Simulation summary

Hf2 Pt1 Se6 (P$\bar{3}$m1)
functional: r2SCAN+D3(BJ)
volume of the unit cell: 216.1 Å³
number of formula units Z: 1
volume per atom: 24.01 Å³

Cl3 Cs1 Hg1 (P3$_{2}$21)
functional: PBE
volume of the unit cell: 532.2 Å³
number of formula units Z: 3

Ag1 Cu2 F4 (C2/c)
functional: r²SCAN
volume of the unit cell: 349.7 Å³
number of formula units Z: 4
volume per atom: 12.49 Å³

In1 Na1 Te2 (I4/mcm)
functional: RPBE
volume of the unit cell (16 atoms): 549.0 Å³

rutile MgF$_{2}$
functional: r²SCAN
volume of the unit cell: 65.10 Å³
number of formula units Z: 2

Al3 Cu1 (R$\bar{3}$m)
functional: PBE
volume of the unit cell (hexagonal axes, Z = 3): 181.7 Å³
volume per atom: 15.14 Å³

SrCaMgSi7 (P-4m2)
functional: PET-OMat-S (machine-learned potential)
volume of the unit cell (20 atoms): 402.2 Å³

C1 Ge1 Sn8 (Cm)
functional: r²SCAN
volume of the unit cell (Z = 2): 584.0 Å³
volume per atom: 29.20 Å³

Ac2 Np1 S6 Tl3 (C2/m)
functional: r2SCAN+rVV10
volume of the unit cell (24 atoms): 709.9 Å³

KLuTe2 (R-3m)
functional: MACE-MPA-0 (machine-learned potential)
volume of the unit cell (hexagonal axes, Z = 3): 419.3 Å³
volume per atom: 34.94 Å³

Ba1 In3 Mg1 (I$\bar{4}$m2)
functional: MS0
volume of the unit cell (10 atoms): 292.3 Å³
volume per atom: 29.23 Å³

Ti3Sb4 (I4/mmm)
functional: PBEsol
volume of the unit cell: 281.9 Å³
number of atoms in the cell: 14

α-AlO(OH)
functional: revPBE
volume of the unit cell: 124.5 Å³
number of formula units Z: 4

AgInS2 (P3m1)
functional: LDA
volume of the unit cell: 81.39 Å³
number of formula units Z: 1
volume per atom: 20.35 Å³

Pb2Sn2HgS5 (Cm)
functional: PBEsol
volume of the unit cell (Z = 2): 490.7 Å³
volume per atom: 24.53 Å³

TiCoSi (Pnma)
functional: PET-MAD-S 1.6 (machine-learned potential)
volume of the unit cell: 153.5 Å³
number of atoms in the cell: 12
volume per atom: 12.80 Å³

Ca1 Mn2 P2 (P$\bar{3}$m1)
functional: r²SCAN
volume of the unit cell: 97.65 Å³
number of formula units Z: 1

Be2RuPt (P4/mmm)
functional: PBE
volume of the unit cell (Z = 1): 43.58 Å³

Sc2BiS (R-3m)
functional: r2SCAN+rVV10
volume of the unit cell (hexagonal axes, Z = 3): 260.2 Å³

Au3 In1 (Fmmm)
functional: PBEsol
volume of the unit cell: 572.7 Å³
number of atoms in the cell: 32

Sr4PbI4 (C2/m)
functional: r2SCAN+rVV10
volume of the unit cell (Z = 2): 762.5 Å³
volume per atom: 42.36 Å³

RuCuAl2 (Cmmm)
functional: PBEsol
volume of the unit cell (16 atoms): 208.0 Å³

Br1 La3 O4 (P4/mmm)
functional: AM05
volume of the unit cell (8 atoms): 157.4 Å³

Li1 Pd1 V2 (P4/mmm)
functional: LDA
volume of the unit cell (4 atoms): 50.03 Å³

Ba1 Mn1 O4 Pb1 (I4mm)
functional: HSE06
volume of the unit cell (Z = 2): 197.3 Å³
volume per atom: 14.09 Å³

Co2 Cu3 Mo3 (R32)
functional: MS1
remark: doubtful: a missing or small moment may come from starting with too little spin, or none
volume of the unit cell (hexagonal axes, Z = 3): 309.0 Å³
volume per atom: 12.88 Å³

Pd1 Te5 (P2/m)
functional: r²SCAN
volume of the unit cell (6 atoms): 177.4 Å³

In1 La2 O6 Sc1 (P2$_{1}$/c)
functional: r²SCAN
volume of the unit cell: 273.9 Å³
number of formula units Z: 2

As2 Be1 La2 Te1 (P$\bar{6}$m2)
functional: r²SCAN
volume of the unit cell: 204.0 Å³
number of atoms in the cell: 6
volume per atom: 34.00 Å³

helvite (Be$_{3}$Mn$_{4}$Si$_{3}$O$_{12}$S)
functional: HISS
remark: not the ground state
volume of the unit cell (Z = 2): 566.2 Å³

tetragonal PtS
functional: PBE
volume of the unit cell: 76.06 Å³
number of atoms in the cell: 4
volume per atom: 19.02 Å³

KScS2 (R-3m)
functional: r2SCAN+rVV10
volume of the unit cell (hexagonal axes): 272.2 Å³
number of formula units Z: 3